Computed values

trigonal Pr2O2S(01-11) with a CrB-type NiB(111) overlayer by r2SCAN+rVV10 (remark: this method failed a lab check: work of separation) => work of separation 1.62 J m⁻²